Computed values

We ran rSCAN on zinc-blende BeSe (F-43m) and found that its unit cell volume (8 atoms) is 137.1 Å³.